Task: estimate the r2SCAN result for tetragonal La5Zn [P4/mmm].
Answer: width of the hyperbolic frequency range 0.00 eV and mean imaginary dielectric constant ε₂ due to interband transitions at wavelengths of 800 to 2500 nm 43

Q: What does PBEsol give for Sc2GaAlN4 [I-4]?
A: The C13 is 150.2 GPa, the C33 is 187.6 GPa, the C44 is 98.53 GPa, the VRH Poisson's ratio is 0.349, the speed of sound (longitudinal, polycrystalline) is 7.744 km/s and the transverse elastic wave velocity in the polycrystal is 3.727 km/s.

Task: estimate the HSE06 result for Cl on O's site in MgSO4 [Cmcm] (site 8g at 0.23 0.46 0.25).
Answer: E(1+/1−) - E_VBM 3.89 eV and E_CBM - E(1+/1−) 3.90 eV

Q: What does r2SCAN+rVV10 give for CsHI [Immm]?
A: The energy offset between the first and second valence bands is 0.00 eV.

Task: estimate the r2SCAN result for tetragonal Y3C4 [P4/mnc].
Answer: enthalpy of formation -0.47 eV atom⁻¹

Task: estimate the HSE06 result for Zn vacancy in Zn2GaO2N [Cmc21] (remark: further charges may be stable).
Answer: E(1−/2−) - E_VBM 2.37 eV and E_CBM - E(1−/2−) 0.27 eV

Q: What does r2SCAN+rVV10 give for trigonal NaInNpCl6 [P-31c]?
A: The ab-plane effective electron mass is 25 mₑ and the m_e*[001] is 31 mₑ.

Task: estimate the r2SCAN result for orthorhombic LaCuSnS3 [Pnma].
Answer: electric field gradient (EFG) V_zz at lanthanum nuclei -3.23 ×10²¹ V/m², quadrupole asymmetry parameter for lanthanum 0.67, absolute value of the nuclear quadrupole coupling constant of lanthanum 16.1 MHz, highest ν_NQR(La) 3.29 MHz, electric field gradient (EFG) V_zz at copper nuclei 2.37 ×10²¹ V/m² and quadrupole asymmetry parameter for copper 0.46

Task: estimate the r2SCAN+rVV10 result for Cu6NbVTe8 [P-42m].
Answer: E_above_hull 0.0 meV atom⁻¹, cohesive energy E_c 3.84 eV atom⁻¹, crystallographic density D_x 6.33 g cm⁻³ and formation energy per atom including spin-orbit coupling -0.295 eV atom⁻¹

Q: What does r2SCAN+rVV10 give for orthorhombic Rb3Np2S7 [Cmmm]?
A: The intraband plasma frequency is 1.28 eV, the root-mean-square Fermi velocity is 3.50 ×10⁵ m/s, the bulk resistivity × electron mean free path is 114 ×10⁻¹⁶ Ω m², the ħω_p,min is 0.06 eV, the largest intraband plasma frequency is 2.02 eV and the best-axis ρλ is 46.2 ×10⁻¹⁶ Ω m².

Q: What does r2SCAN give for Ca2MgNpN4 [I4/mmm]?
A: The 1D u_rms(Ca) at 0 K is 0.042 angstrom, the 1D u_rms(Mg) at 0 K is 0.063 angstrom, the 1D u_rms(Np) at 0 K is 0.025 angstrom and the 1D u_rms(N) at 0 K is 0.058 angstrom.

Q: What does r2SCAN give for monoclinic La2Co2Zn [C2/c]?
A: The cell volume per atom is 20.3 Å³/atom.